r2SCAN run on rutile SnO2 finished: position of the strongest Raman peak = 624 cm⁻¹, percentage share of the strongest Raman line in the spectrum's area = 74, absolute Raman efficiency of the dominant peak = 46 ×10⁻⁹ per cm per sr, combined scattering efficiency of all Raman-active modes = 63 ×10⁻⁹ per cm per sr, average electronic permittivity εel = 4.12; vs measured: electronic permittivity = 4 (rutile)
r2SCAN run on cubic Mg4B6O13 in I-43m finished: position of the strongest Raman peak = 466 cm⁻¹, percentage share of the strongest Raman line in the spectrum's area = 29, absolute Raman efficiency of the dominant peak = 3.6 ×10⁻⁹ per cm per sr, combined scattering efficiency of all Raman-active modes = 12 ×10⁻⁹ per cm per sr, average electronic permittivity εel = 2.71
r2SCAN+rVV10 and r2SCAN run on tetragonal silver indium selenide (AgIn5Se8) in P-42m finished: position of the strongest Raman peak = 155 cm⁻¹, percentage share of the strongest Raman line in the spectrum's area = 25, absolute Raman efficiency of the dominant peak = 4800 ×10⁻⁹ per cm per sr, combined scattering efficiency of all Raman-active modes = 19000 ×10⁻⁹ per cm per sr, average electronic permittivity εel = 7.34
r2SCAN+rVV10 and r2SCAN run on monoclinic cadmium zinc telluride (CdZnTe2) in Cm finished: position of the strongest Raman peak = 59 cm⁻¹, percentage share of the strongest Raman line in the spectrum's area = 29, absolute Raman efficiency of the dominant peak = 120 ×10⁻⁹ per cm per sr, combined scattering efficiency of all Raman-active modes = 420 ×10⁻⁹ per cm per sr, average electronic permittivity εel = 7.71
r2SCAN+rVV10 and r2SCAN run on triclinic Se2F in P1 finished: position of the strongest Raman peak = 105 cm⁻¹, percentage share of the strongest Raman line in the spectrum's area = 22, absolute Raman efficiency of the dominant peak = 49000 ×10⁻⁹ per cm per sr, combined scattering efficiency of all Raman-active modes = 220000 ×10⁻⁹ per cm per sr, average electronic permittivity εel = 7.23
r2SCAN run on rhombohedral Bi3O3(AsO4) in R3m finished: position of the strongest Raman peak = 98 cm⁻¹, percentage share of the strongest Raman line in the spectrum's area = 24, absolute Raman efficiency of the dominant peak = 610 ×10⁻⁹ per cm per sr, combined scattering efficiency of all Raman-active modes = 2500 ×10⁻⁹ per cm per sr, average electronic permittivity εel = 4.96